crystal  symmetry  theory  result
Sr₂RhCu  Amm2  r²SCAN  unit-cell volume 214.4 Å³; number of atoms in the cell 8
CaCoIn2  Cmcm  SevenNet-l3i5 (machine-learned potential)  volume of the conventional unit cell (Z = 4) 349.1 Å³